Computed values

Crystal & Space group & Functional & Result \\
\hline
SrMgZnSi₂ & No. 119 & r²SCAN & calculated E_gap 0.00 eV \\
WAlGe & No. 153 & GGA-PBEsol & bulk modulus B 189 GPa \\